Computed values

* rock salt-type HfC (001)/Nb (110) interface: r2SCAN+rVV10 work of separation 3.28 J/m², work of adhesion (at most twice the metal's surface energy) 3.28 J/m², contact angle 71.1 degrees, spacing 1.96 Å